Computed values

Ga2In4Sb3As3 in No. 115 by PET-OMAD-S (machine-learned potential) -> unit cell volume (Z = 1) 352.3 Å³
CdHgZn2S4 in R3m by MACE-MPA-0 (machine-learned potential) -> unit cell volume (hexagonal axes) 559.9 Å³, number of formula units Z 3
Zr2PbC in P63/mmc by r2SCAN+rVV10 -> unit cell volume 147.9 Å³, number of formula units Z 2
ZrNbAl4 in P6/mmm by r2SCAN -> unit cell volume 102.4 Å³, number of formula units Z 1
TlCr in No. 227 by PBEsol -> unit cell volume 321.7 Å³, number of atoms in the cell 16, volume per atom 20.10 Å³
CrNiO4 in No. 63 by r2SCAN+rVV10 -> unit cell volume (24 atoms) 266.6 Å³
ordered Sb2Se0.5Te2.5 in No. 8 by rVV10 -> unit cell volume 665.9 Å³, number of atoms in the cell 20
Ga2AsSb in No. 26 by PBE -> unit cell volume 214.3 Å³, number of formula units Z 2, volume per atom 26.78 Å³
cubic perovskite CaCsCl3 in No. 221 by r2SCAN+rVV10 -> unit cell volume (Z = 1) 154.6 Å³, volume per atom 30.91 Å³
GaHf4GeSi2 in No. 187 by PET-MAD-S 1.6 (machine-learned potential) -> unit cell volume (Z = 1) 157.3 Å³
Pt4S3O in No. 121 by r2SCAN -> unit cell volume (16 atoms) 273.0 Å³
Sc2BiAlO6 in R3 by MACE-MPA-0+D3(BJ) (machine-learned potential) -> unit cell volume (hexagonal axes, Z = 3) 360.3 Å³